Calculated properties

* Ga2V3O8 in C2/c: Boltzmann equation in the hybrid HSE06 (remark: without scattering by spins) ratio of the best direction's lattice thermal conductivity to the worst's at 300 K by the Boltzmann equation in HSE06 1.60, lattice thermal conductivity in its worst direction at 300 K by the Boltzmann equation in HSE06 14.57 W/(m K), mean lattice thermal conductivity in HSE06 at 300 K 19.8 W/(m K)